First-principles data

NaLuSiO4 (space group Pnma); DFT-r2SCAN; vibrational entropy (50 K): 7.7 J/(mol K); vibrational entropy (100 K): 31.5 J/(mol K); vibrational entropy (200 K): 84.7 J/(mol K); vibrational entropy (298 K): 129.5 J/(mol K); vibrational entropy (600 K): 229.6 J/(mol K); vibrational entropy (1000 K): 312.9 J/(mol K)
Ti$_{4}$IrAu (space group P4/mmm, No. 123); PBEsol+DMFT; electronic heat capacity coefficient γ: 8.610 mJ/(mol K²)